First-principles data

Li3NpHf2S6 in C2/m by r²SCAN => net magnetic moment μ 0.00 μ_B/atom
rock-salt dysprosium monosulfide by r²SCAN => shortest Dy–S distance 2.75 Å
ZnMoO4·H2O in C2/c by r²SCAN => heat of formation -1.66 eV per atom
La3ScMg2 in Cmmm by r²SCAN => partial DOS of La 5d states at EF per eV and La atom 1.48, partial DOS of La 4f states at EF per eV and La atom 0.14, partial DOS of Sc 3d states at EF per eV and Sc atom 1.47
CuAu-ordered Ga0.5Al0.5As in P-4m2, external pressure of 3 GPa by PBEsol => volume strain εV -3.798 %
CsK2NpO4 in C2/m by r2SCAN+U => abs(CQ) for K 5.63 MHz, frequency of the uppermost K NQR line 3.05 MHz
ordered SnTe0.75Se0.25 in P2/c by r2SCAN+rVV10 => shortest Sn–Se distance 3.02 Å, shortest Sn–Te distance 3.11 Å
CuGaTeSe in Cc by r2SCAN+rVV10 => elastic modulus c46 -0.8 GPa
SrGeTeO6 in P312 by r²SCAN (remark: signs depend on the cell's orientation) => linear EO (Pockels) coefficient r22 0.66 pm/V, linear EO (Pockels) coefficient r41 0.04 pm/V
SrPd2Al8 in C2/m by r²SCAN => CIE 1976 lightness 80, redness (a*) 2, b* value -1, C* (CIELAB color) 2
Ba4CdRu3O12 in C2/m by r²SCAN => Nv at room temperature 8.7e+20 per cm³, VB1–VB2 splitting in the spin channel of the VBM 0.34 eV, separation of the valence-band edges of the two spin channels 0.02 eV
TiV15O24 in P1 by r2SCAN+U => Vzz(Ti) 1.53 ×10²¹ V/m², asymmetry parameter of the electric field gradient at Ti 0.60, abs(CQ) for Ti 9.14 MHz, frequency of the uppermost Ti NQR line 1.88 MHz
YZnGa in Imm2 by r²SCAN => DOS at the Fermi level 0.57 per eV per atom
InGaTeO6 in P-31c by r²SCAN => number of 5s electrons per indium atom in filled states 0.5, barycentre of the filled part of the In 5s band referenced to the valence band edge Ev -5.11 eV, number of 5p electrons per indium atom in filled states 0.7, barycentre of the filled part of the In 5p band referenced to the valence band edge Ev -3.45 eV, number of 4s electrons per gallium atom in filled states 0.5, barycentre of the filled part of the Ga 4s band referenced to the valence band edge Ev -5.59 eV
Pr5Co2B6 in R-3m by r²SCAN => Drude plasma frequency 1.88 eV, Fermi velocity vF (rms) 2.84 ×10⁵ m/s, interconnect figure of merit ρλ 44.4 ×10⁻¹⁶ Ω m², minimum plasma frequency 0.95 eV, plasma frequency along the direction where it is highest 2.20 eV, ρ × λ (best axis) 33.8 ×10⁻¹⁶ Ω m²
ScPdZnGa in F-43m by r²SCAN => average atomic basin volume of scandium from Bader analysis 10.8 Å^3, average atomic basin volume of palladium from Bader analysis 20.2 Å^3, average atomic basin volume of zinc from Bader analysis 14.9 Å^3, average atomic basin volume of gallium from Bader analysis 16.9 Å^3